First-principles data

1. tetragonal LaNbGe [P4/nmm]: r²SCAN lanthanum electric field gradient (V<sub>zz</sub>) -2.69 ×10²¹ V/m², asymmetry parameter η of the La EFG tensor 0.00, abs(C<sub>Q</sub>) for La 13.4 MHz, highest zero-field quadrupole resonance frequency of the La nuclei 2.87 MHz, niobium electric field gradient (V<sub>zz</sub>) 1.02 ×10²¹ V/m², asymmetry parameter η of the Nb EFG tensor 0.00
2. Cs3TlFe2Cl8 [C2]: r2SCAN+U+rVV10 heat of formation -1.67 eV atom⁻¹
3. L12 Mn<sub>3</sub>Ge [Pm-3m], isolated Sc impurity: r²SCAN (remark: it replaces Mn; with a chemical potential of -0.05 eV for the replaced atom) enthalpy of solution from the pure element -0.24 eV
4. monoclinic Na<sub>2</sub>BiNi<sub>2</sub>O<sub>6</sub> [C2/m]: r2SCAN+U density of states at the Fermi energy including spin-orbit interaction 0.22 per eV per atom
5. rhombohedral Sc<sub>3</sub>Pd<sub>4</sub>In [R-3m]: r²SCAN CIE 1976 lightness 68, CIE a* 10, b* coordinate in CIELAB colour space 13, chroma C* 16
6. stannite-type copper zinc germanium sulfide, applied [001]–[100] shear of +4.5%: SOGGA median energy of optical transitions 4.247 eV
7. Ag(111) (Fm-3m)/YIr<sub>2</sub>(111) (Fd-3m) interface: r2SCAN+rVV10 interface separation energy 2.51 J m⁻², shortest interfacial contact distance 2.62 Å, ΔΦ (Ag relative to YIr<sub>2</sub>) 0.921 eV
8. tetragonal Cs<sub>2</sub>KV<sub>2</sub>F<sub>7</sub> [I4/mmm]: r2SCAN+U m<sub>e</sub>* in the ab plane 0.50 m0, electron mass parallel to the c-axis 0.55 m0